Within r²SCAN, a dilute solid solution of copper in TiW3 (space group Immm, no. 71) is found to have a Cu solution enthalpy of 1.00 eV, an enthalpy of solution of Cu at saturation of 1.35 eV, a relaxation volume of the Cu solute of -2.6 Å³ and a heat of solution at saturation minus that from the element of 0.35 eV.

A dilute solid solution of copper in Heusler Co2ZrSn was studied in r²SCAN, where its Cu solution enthalpy equals 0.24 eV, its enthalpy of solution of Cu at saturation equals 0.31 eV, its relaxation volume of the Cu solute equals 5.5 Å³ and its heat of solution at saturation minus that from the element equals 0.07 eV.

A dilute solid solution of copper in Ti2CN (space group P4/mmm, no. 123) was studied in r²SCAN, where its Cu solution enthalpy equals 2.97 eV, its enthalpy of solution of Cu at saturation equals 2.97 eV, its relaxation volume of the Cu solute equals 8.8 Å³ and its heat of solution at saturation minus that from the element equals 0.00 eV.

A dilute solid solution of copper in TaNbC (space group Pnma, no. 62) was studied in GGA-PBEsol, where its Cu solution enthalpy equals 2.75 eV, its enthalpy of solution of Cu at saturation equals 2.75 eV, its relaxation volume of the Cu solute equals -3.9 Å³ and its heat of solution at saturation minus that from the element equals 0.00 eV.